Task: estimate the r²SCAN result for the Nb-Rh-In compound NbRh4In3 (I4/mmm).
Answer: volume 16.3 Å³/atom